Formula	Symmetry	Theory	Result
Ag4Zn2SnGeS8	P1	HSE06	conventional cell volume 361.7 Å³; number of atoms in the cell 16
Pt6GaGe	I-42m	MACE-MPA-0 (machine-learned potential)	unit-cell volume 246.7 Å³; number of atoms in the cell 16
MnO2Tl	P-1	r2SCAN+U+rVV10	conventional cell volume (8 atoms) 125.0 Å³
MgMnTe2	P-4m2	PBE+U	volume of the conventional unit cell 136.7 Å³; number of formula units Z 1
Bi2O2Se	I4/mmm	PBEsol	volume of the conventional unit cell (Z = 2) 182.3 Å³; volume per atom 18.23 Å³
Ti2MnGe2	P4/mbm	r2SCAN	unit cell volume (10 atoms) 155.9 Å³
Be3CoS4	I-42m	r2SCAN	unit cell volume (Z = 2) 246.7 Å³
Mn3V3O8	C2/m	r2SCAN	unit cell volume (Z = 2) 305.5 Å³; volume per atom 10.91 Å³